First-principles data

At the r2SCAN+SOC level, Li2AuGa (F-43m) shows a unit cell volume of 233.1 Å³, a number of atoms in the cell of 16 and a volume per atom of 14.57 Å³.

At the DFT (PBE) level, the barium calcium bromide BaCa2Br6 (P-31m) shows a unit cell volume of 340.7 Å³, a number of atoms in the cell of 9 and a volume per atom of 37.85 Å³.